DFT results

Calculations on trigonal magnesium germanium nitride (P3m1) with TPSS yield a unit-cell volume (Z = 1) of 48.15 Å³ and a volume per atom of 12.04 Å³. With PBEsol, we obtain for monoclinic tantalum tungsten rhenium phosphide TaWReP3 (Cm) a unit-cell volume of 173.8 Å³ and a number of formula units Z of 2. Calculations on CeRhAg2In3 (P-4m2) with MACE-MPA-0 (machine-learned potential) yield a unit-cell volume (Z = 1) of 165.3 Å³. With r²SCAN+U, we obtain for CoPtGa2O6 (Ibca) a unit-cell volume of 834.4 Å³ and a number of atoms in the cell of 80. Calculations on rhombohedral Ga7N2P2Sb3 (R3m) with PET-OMat-S (machine-learned potential) yield a unit-cell volume (hexagonal axes) of 911.7 Å³ and a number of formula units Z of 3. Calculations on Co2UN2 (Pmmn) with r²SCAN yield a unit-cell volume of 242.4 Å³ and a number of atoms in the cell of 20. Calculations on monoclinic ytterbium nickel aluminum oxide Yb6Ni3Al7O24 (C2/c) with r²SCAN+U yield a unit-cell volume of 1715 Å³ and a number of atoms in the cell of 160. Calculations on cubic Sr2TiGeO6 (Fm-3m) with PBEsol yield a unit-cell volume of 456.0 Å³ and a number of atoms in the cell of 40. Calculations on tetragonal titanium tantalum germanide TiTa2Ge2 (P4/mbm) with PET-MAD-S 1.6 (machine-learned potential) yield a unit-cell volume (10 atoms) of 162.3 Å³. Calculations on LT-TiPtGe with LDA yield a unit-cell volume of 202.4 Å³ and a number of atoms in the cell of 12. Calculations on hexagonal intermetallic ZrPtAl (P-62m) with r²SCAN yield a unit-cell volume of 159.6 Å³, a number of formula units Z of 3 and a volume per atom of 17.73 Å³. With HSE06, we obtain for Ti6AgAu (Pm-3) a unit-cell volume (Z = 1) of 132.2 Å³. Calculations on monoclinic intermetallic Pt7Ag5 (P2/m) with PET-OMAD-S (machine-learned potential) yield a unit-cell volume of 186.5 Å³, a number of formula units Z of 1 and a volume per atom of 15.54 Å³. Calculations on trigonal Mg3Zn3S4Te2 (P3m1) with HSE06 yield a unit-cell volume of 292.8 Å³ and a number of atoms in the cell of 12. With PBEsol, we obtain for rhombohedral scandium(III) telluride (R-3c) a unit-cell volume (hexagonal axes) of 876.7 Å³ and a number of formula units Z of 6. With r²SCAN, we obtain for tetragonal Li5BN4 (P4/mmm) a unit-cell volume of 104.6 Å³, a number of formula units Z of 1 and a volume per atom of 10.46 Å³. With HSE06+D3, we obtain for monoclinic yttrium bismuth indium sulfide Y12BiIn11S36 (Pm) a unit-cell volume (Z = 1) of 1585 Å³. Calculations on SrZr2NbN5 (P21/c) with r²SCAN yield a unit-cell volume of 540.7 Å³, a number of atoms in the cell of 36 and a volume per atom of 15.02 Å³. With r²SCAN, we obtain for tetragonal intermetallic V2MoIn (P4/mmm) a unit-cell volume of 63.96 Å³ and a number of formula units Z of 1. Calculations on hexagonal titanium chromium aluminum carbide TiCrAlC (P-6m2) with MACE-MPA-0 (machine-learned potential) yield a unit-cell volume of 99.28 Å³ and a number of formula units Z of 2. Calculations on rhombohedral indium gallium aluminum oxide In2GaAlO6 (R3) with PBE+D3(BJ) yield a unit-cell volume (hexagonal axes) of 324.4 Å³ and a number of atoms in the cell of 30. With r²SCAN, we obtain for tetragonal cobalt palladium arsenide CoPdAs (P4/nmm) a unit-cell volume (Z = 2) of 82.19 Å³. Calculations on monoclinic intermetallic Ta16AlGa (C2/m) with MACE-MPA-0 (machine-learned potential) yield a unit-cell volume of 644.5 Å³, a number of formula units Z of 2 and a volume per atom of 17.90 Å³. Calculations on tetragonal SrAuSF (P4/nmm) with PET-MAD-S 1.6 (machine-learned potential) yield a unit-cell volume (8 atoms) of 152.8 Å³. With r²SCAN, we obtain for hexagonal titanium phosphide Ti2P (P-62m) a unit-cell volume (9 atoms) of 132.5 Å³. Calculations on rhombohedral VSn2S3Se3 (R3) with rev-vdW-DF2 yield a unit-cell volume (hexagonal axes, 27 atoms) of 635.9 Å³. With rVV10, we obtain for elpasolite cesium sodium bismuth chloride a unit-cell volume (Z = 4) of 1270 Å³. With r²SCAN, we obtain for La5In3S (P-1) a unit-cell volume (Z = 2) of 562.5 Å³. With MACE-MPA-0 (machine-learned potential), we obtain for tetragonal lanthanum copper nitride LaCuN (P4_2/mmc) a unit-cell volume (Z = 2) of 101.7 Å³. Calculations on tetragonal titanium dioxide (P4_2/nmc) with LDA yield a unit-cell volume of 56.02 Å³, a number of formula units Z of 2 and a volume per atom of 9.337 Å³. Calculations on monoclinic rubidium lutetium bromide Rb3LuBr6 (P2_1/c) with r²SCAN+rVV10 yield a unit-cell volume of 743.6 Å³ and a number of atoms in the cell of 20. Calculations on monoclinic intermetallic CaZnIn (C2/m) with r²SCAN yield a unit-cell volume of 285.2 Å³ and a number of atoms in the cell of 12.